Calculated properties

* Zr3MoN6 in P21, No. 4: DFT-r2SCAN unit cell volume 252.4 Å³, number of formula units Z 2
* MgAu2F8 in I422, No. 97: PET-MAD-S 1.6 (machine-learned potential) unit cell volume (Z = 2) 293.6 Å³
* tetragonal TlSe in I4/mcm, No. 140: DFT-PBE unit cell volume (16 atoms) 487.2 Å³
* A15 V3Si: r2SCANh unit cell volume (8 atoms) 101.3 Å³
* GeF3 in R-3, No. 148: r2SCAN+rVV10 unit cell volume (hexagonal axes) 310.6 Å³, number of atoms in the cell 24, volume per atom 12.94 Å³
* Cd3MnTe4 in Pmn21, No. 31: r2SCAN+rVV10 unit cell volume 539.7 Å³, number of atoms in the cell 16
* Mg8RuRh3Ir2Au2 in Pm, No. 6: PET-OMAD-S (machine-learned potential) unit cell volume 240.7 Å³, number of formula units Z 1, volume per atom 15.05 Å³
* Pr2V2O7 in Fd-3m, No. 227: PET-OMat-S (machine-learned potential) unit cell volume (88 atoms) 1123 Å³
* RuCoPtNi in Pmmm, No. 47: DFT-PBE unit cell volume 51.74 Å³, number of formula units Z 1
* CuAl2Cl8 in C2/m, No. 12: r2SCAN+rVV10 unit cell volume 561.0 Å³, number of atoms in the cell 22
* Li2PbO2 in C2/c, No. 15: revPBE unit cell volume (Z = 4) 321.6 Å³, volume per atom 16.08 Å³
* Sc4In3Ge in Pmm2, No. 25: DFT-r2SCAN unit cell volume (Z = 1) 183.3 Å³